Calculated properties

Q: What does r2SCAN give for CoGa4Al (I4/mcm)?
A: The magnetic moment is 0.00 μB per formula unit.

Task: estimate the r2SCAN result for intermetallic Y4RuCd (F-43m, cubic).
Answer: total magnetic moment per formula unit 0.00 μB

Task: estimate the optB86b-vdW result for Tl2ReCl2Br4 (C2/m) (remark: not the ground state).
Answer: net magnetic moment 3.00 μB per formula unit

Q: What does PBEsol give for intermetallic UCu2Sn2 (P4/nmm, tetragonal) (remark: other calculations of this phase find no net moment)?
A: The total spin moment is 2.62 μB/formula unit.

Q: What does PBEsol give for intermetallic Mn4FeNi3 (Fmm2, orthorhombic) (remark: doubtful; another spin order may be lower)?
A: The magnetic moment per formula unit is 0.60 μB.

Task: estimate the r2SCAN result for Ca3Y2GeS4 (C2/m, monoclinic).
Answer: total magnetic moment 0.00 μB per formula unit

Task: estimate the PBE+U result for Ba5Nb2V2O15 (P-3m1).
Answer: net moment per formula unit 0.00 μB

Q: What does r²SCAN+rVV10 give for Ba2Ca2Sb2Te (P212121, orthorhombic)?
A: The net magnetic moment is 0.00 μB per formula unit.

Q: What does optB86b-vdW give for the gold ruthenium sulfide Au2RuS8 (P-1, triclinic)?
A: The magnetic moment is 0.00 μB/formula unit.

Task: estimate the r2SCAN result for the europium gadolinium telluride EuGd2Te4 (Pnma, orthorhombic) (remark: the magnetic order is undecided).
Answer: total magnetic moment per formula unit 0.00 μB

Task: estimate the HSE06 result for ZrI2 (P21/m).
Answer: magnetic moment 0.00 μB/formula unit

Task: estimate the r2SCAN result for intermetallic Y5Rh3 (P4/mmm, tetragonal).
Answer: total spin moment 0.00 μB/formula unit

Task: estimate the r2SCAN result for CeThON2 (P3m1, trigonal).
Answer: net magnetic moment 0.00 μB per formula unit

Q: What does LAK give for intermetallic Mn2Bi (P4/nmm, tetragonal) (remark: not the ground state)?
A: The magnetic moment per formula unit is 7.87 μB.

Q: What does r2SCAN give for the cobalt indium germanide Co2InGe (Fm-3m, cubic)?
A: The total spin moment is 1.7 μB/formula unit.

Q: What does PBEsol+SOC give for CeCuOSe (P4/nmm, tetragonal)?
A: The magnetic moment is 0.94 μB per formula unit.

Q: What does HSE06 give for the barium tungsten oxide Ba3W2O9 (R-3c, rhombohedral)?
A: The magnetic moment per formula unit is 0.00 μB.

Q: What does r²SCAN+rVV10 give for LiNi2IO6 (R3)?
A: The total magnetic moment per formula unit is 0.00 μB.

Q: What does r2SCAN give for scandium dioxide (ScO2) (C2/m, monoclinic)?
A: The magnetic moment is 0.00 μB per formula unit.

Q: What does vdW-DF2 give for intermetallic CoMn (Pm-3m, cubic)?
A: The magnetic moment per formula unit is 4.06 μB.

Task: estimate the SCAN result for the magnesium vanadium platinum germanide MgV2Pt3Ge3 (Imm2, orthorhombic).
Answer: magnetic moment 0.00 μB per formula unit

Q: What does r2SCAN give for the radium barium platinum phosphide RaBaPt2P2 (P-3m1, trigonal)?
A: The net magnetisation is 0.00 μB per formula unit.

Task: estimate the r2SCAN result for intermetallic Sr5Zn2Ga5 (C2/m, monoclinic).
Answer: net moment per formula unit 1.29 μB

Task: estimate the r2SCAN result for the magnesium mercury oxide Mg3HgO4 (Pmn21, orthorhombic).
Answer: total magnetic moment per formula unit 0.00 μB

Task: estimate the r2SCAN result for the hafnium indium boride Hf2In3B2 (P-6m2, hexagonal).
Answer: net moment per formula unit 0.00 μB

Task: estimate the vdW-DF-cx result for RhNiAl (P3m1) (remark: doubtful).
Answer: net moment per formula unit 0.26 μB

Task: estimate the r2SCAN result for intermetallic Mn5Ga6 (C2/m, monoclinic).
Answer: total magnetic moment per formula unit 0.00 μB

Task: estimate the PBEsol result for ferropseudobrookite (iron dititanate) (remark: other calculations of this phase find no net moment).
Answer: magnetic moment per formula unit 4.0 μB

Task: estimate the r2SCAN result for Ba4Ag4Si2Te9 (Pbam, orthorhombic).
Answer: total magnetic moment per formula unit 0.00 μB

Q: What does HSE06 give for Cr3MnO8 (Cm) (remark: another spin order may be lower)?
A: The magnetic moment is 9.0 μB per formula unit.

Q: What does PBEsol give for Co8AlB3 (P422) (remark: another spin order may be lower)?
A: The total magnetic moment per formula unit is 7.42 μB.

Task: estimate the r2SCAN result for Rb3Sc3PoSe5 (Cm, monoclinic).
Answer: net moment 0.00 μB/formula unit